crystal & space group & system & functional & remark & result & experiment \\
\hline
rhombohedral O12Sm6W & R-3, No. 148 & - & r2SCAN & 4f levels left out & energy above hull 0.0 meV/atom; density 7.70 g/cm³; formation energy with spin-orbit coupling -3.512 eV/atom & O12Sm6W (phase not stated): formation enthalpy -6508.6 kJ/mol \\
ZnGa3ON3 & P1 & Si on Ga's site, site 1a at 0.16 0.83 0.75 & HSE06 & further charges may be stable & transition level above valence band (+1/0) 2.58 eV; transition level below conduction band (+1/0) 0.03 eV & - \\
triclinic TlC3H2Se & P-1, No. 2 & - & r2SCAN + spin-orbit coupling & - & undoped Seebeck coefficient (best conducting, 900 K) -638 μV/K; undoped Seebeck coefficient (second, 900 K) 508 μV/K; undoped Seebeck coefficient (third, 900 K) -20 μV/K & - \\
tetragonal Ba8Bi5Se & I-4, No. 82 & - & r2SCAN+rVV10 & - & elastic constant (C11) 60.4 GPa; elastic constant (C12) 14.7 GPa; elastic constant (C13) 13.2 GPa; elastic constant (C33) 52.4 GPa; elastic constant (C44) 10.6 GPa; elastic constant (C66) 14.5 GPa & - \\
tetragonal Ag2BeSe4Sn(114) & I-4, No. 82 & - & r2SCAN+rVV10 & - & surface energy 0.6 J/m2 & - \\
triclinic Al2O5Sn & P-1, No. 2 & - & r2SCAN & - & shear modulus 74 GPa; Young's modulus 192 GPa & - \\
tetragonal Co4Mn & I4/m, No. 87 & - & r2SCAN & elastically unstable & density 8.43 g/cm³ & - \\
tetragonal Fe2B & I4/mcm & (110) surface, ending in Fe over 2 B & r2SCAN & - & work function 3.9 eV & Fe2B (I4/mcm): work function 3.3 eV \\
monoclinic BiSb3Se6 & P2_1/m, No. 11 & Pb substituting for Bi & HSE06 & - & transition level above valence band (0/-1) 0.00 eV; transition level below conduction band (0/-1) 0.83 eV & - \\
orthorhombic AlCsH6Mg & Imma, No. 74 & - & HSE06 & - & theoretical band gap 4.6 eV & - \\
YCoSb & Pnma & - & r2SCAN & - & mean spins with what they induce (Co) 0.99 μB & - \\
tetragonal AlInMgTe4 & I-4, No. 82 & In vacancy & r2SCAN+rVV10 with HSE06 band edges & further charges may be stable & zero phonon line (electron capture at charge 0) 1.13 eV; relaxation energy (electron capture at charge 0) 0.64 eV; mean phonon energy (electron capture at charge 0) 17 meV; lower bound on the Huang Rhys factor (electron capture at charge 0) 38.8; classical barrier to nonradiative capture (electron capture at charge 0) 0.09 eV; emission peak if radiative (electron capture at charge 0) 0.49 eV & - \\